DFT results

## FeCo$_{2}$Ni (P4/mmm)
PBE results
net magnetic moment: 6.44 μB/formula unit

## Mo6Re (C2/m)
r2SCAN results
net magnetic moment: 0.00 μB/formula unit

## KGa2F6 (F-43m)
r2SCAN results
net magnetic moment: 0.00 μB/formula unit

## Na$_{2}$HoWO$_{4}$(PO$_{4}$) (Ibca)
r2SCAN results
remark: 4f moments left out
net magnetic moment: 0.00 μB/formula unit

## GdK$_{2}$Br$_{5}$ (Pnma)
r2SCAN results
remark: the magnetic order is undecided
net magnetic moment: 7.00 μB/formula unit

## Mn$_{2}$TaAl (Fm-3m)
r2SCAN results
net magnetic moment: 4.58 μB/formula unit

## Cu2Cd(CN)4 (C2/m)
r2SCAN results
net magnetic moment: 0.00 μB/formula unit

## MgTi$_{4}$N$_{5}$ (Immm)
r2SCAN results
net magnetic moment: 0.00 μB/formula unit

## Fe$_{5}$Ni (Cmmm)
AM05 results
net magnetic moment: 11.71 μB/formula unit

## Y3Ta9O26F (P21/m)
r2SCANh results
remark: the magnetic order is undecided
net magnetic moment: 1.00 μB/formula unit

## SrNb (Pbcm)
r2SCAN results
remark: the magnetic order is undecided
net magnetic moment: 0.1 μB/formula unit

## V$_{5}$Rh$_{4}$Ir (P4/mmm)
r2SCAN results
net magnetic moment: 0.00 μB/formula unit

## CuNb$_{8}$Si$_{2}$S$_{16}$F$_{6}$ (P-3m1)
vdW-DF3-opt2 results
net magnetic moment: 0.00 μB/formula unit

## Rb$_{2}$NaMnH$_{6}$ (Fm-3m)
r2SCAN results
net magnetic moment: 4.0 μB/formula unit

## LaGd$_{3}$O$_{6}$ (P3m1)
RPBE+U results
remark: another spin order may be lower
net magnetic moment: 21.0 μB/formula unit

## La$_{3}$Sc$_{7}$Ir$_{4}$ (C2/m)
r2SCAN results
net magnetic moment: 0.00 μB/formula unit

## Cr2GaC (P63/mmc)
vdW-DF3-opt2 results
remark: in its own antiferromagnetic order
net magnetic moment: 0.00 μB/formula unit

## Ca2BiI (Fd-3m)
r2SCAN+rVV10 results
net magnetic moment: 0.00 μB/formula unit

## BiSnSe$_{2}$ (P4/mmm)
r2SCAN+rVV10 results
net magnetic moment: 0.00 μB/formula unit

## VO$_{2}$F (Cc)
r2SCAN results
net magnetic moment: 0.00 μB/formula unit

## Cs$_{3}$As$_{5}$O$_{9}$ (P31m)
r2SCAN results
net magnetic moment: 0.00 μB/formula unit

## Fe$_{2}$PtPd$_{9}$ (P4/mmm)
PBE results
remark: another spin order may be lower
net magnetic moment: 9.43 μB/formula unit

## Rb$_{2}$MgBr$_{2}$Cl$_{2}$ (I4/mmm)
r2SCAN results
net magnetic moment: 0.00 μB/formula unit

## AuCr2RuO4 (C2/m)
HSE06 results
remark: not the ground state
net magnetic moment: 8.40 μB/formula unit